Calculated properties

r2SCAN+rVV10 gives Na3LiI4 (Cmmm) a formation enthalpy of -1.4 eV per atom.
HISS predicts that the (11-20) surface plane of ordered Hg0.25Zn0.75Se (P3m1) (6.1 Å thick film) has a calculated direct band gap of 3.009 eV.
MACE-MPA-0 (machine-learned potential) gives IrRu7 (Fm-3m) (remark: without LO-TO splitting) a highest-frequency Γ mode without LO–TO splitting of 155 cm^-1.
GGA-PBEsol gives TiV4W (F-43m) ((001) in-plane biaxial strain of +2%) a lowest zone-centre optic mode frequency (negative when imaginary) of 147.9 cm^-1.
r2SCAN meta-GGA predicts that HfMnZn2 (P63/mmc) (remark: the magnetic order is undecided) has a highest magnetic moment on any atom of 3.98 μB and an energy change from FM to the most stable non-FM ordering of -2 meV per magnetic atom.
r2SCAN, with independent particles gives CuMgSe3 (C2/c) an optical constant k of the film at 365 nm of 0.95 and a film refractive index at 365 nm of 2.42.
HSE06 hybrid DFT gives Hg on Se's site in cinnabar-type HgSe (P3221) (remark: further charges may be stable) a transition level (+2/0) above Ev of 1.05 eV and a transition level (+2/0) below Ec of 0.38 eV.
r2SCAN+SOC predicts that RbLi2AsS4 (I-42m) has a valence-band spin-splitting energy of 16 meV and a SOC-induced conduction-band spin splitting of 0.00 meV.
r2SCAN meta-GGA predicts that CaPt3AuB (P6/mmm) has a compression modulus of 162 GPa.
r2SCAN+U gives LiPuCl5 (C2/c) a formation enthalpy of -2.0 eV per atom.
GGA-PBEsol gives GdIr3Pt2 (P6/mmm) a mass per unit volume of 18.02 g/cm3, a mean nearest-neighbour distance of 2.699 angstrom, a cell length a of 5.248 angstrom, a unit-cell parameter c of 4.342 angstrom and an avg. NN distance at the Gd site (18 neighbors) of 3.280 angstrom.
HSE06 hybrid DFT predicts that SiTe (Cm) has a calculated direct band gap of 1.070 eV.